Calculated properties

Task: estimate the Boltzmann equation in the hybrid HSE06 result for Cu5ZnO8 (copper zinc oxide) (I-4m2, no. 119).
Answer: relative coherence contribution to the lattice thermal conductivity at 300 K (HSE06) 4.00 % and mean phonon Γ/ω (HSE06, 300 K) 1.5 %